Simulation summary

- SiGe₄C (P3m1, #156), at 3 GPa: GFN1-xTB (tight binding) near-Fermi-level density of states (DOS, window half-width ≈ 0.2 eV) 0.114 states/eV per atom
- Cu₃PSe₄ (P4̄3m, #215): vdW-DF3-opt1 near-Fermi-level density of states (DOS, window half-width ≈ 0.2 eV) 0.335 states/eV per atom